DFT results

Ce1 Rb1 Rh1 S3 [P2_1/m] by r²SCAN+rVV10 => net magnetization 0.00 μB per atom
Al1 Li1 S4 Zn2 [I-42m] by vdW-DF-cx => electron effective mass 0.23 mₑ